Calculated properties

Q: What does hybrid DFT (HSE06) give for ordered Hg0.4Cd0.6Te in #160 (biaxial ε_∥ = +2%, (11-20) plane)?
A: The calculated direct gap E_g,dir is 0.544 eV, the strain-induced change in total energy is 5.685 meV/atom and the mean biaxial stress (tension positive) is 1.349 GPa.

Q: What does hybrid DFT (HSE06) give for La3CuSnSe7 in #173 (biaxial ε_∥ = +1.2%, (0001) plane)?
A: The calculated direct gap E_g,dir is 2.368 eV.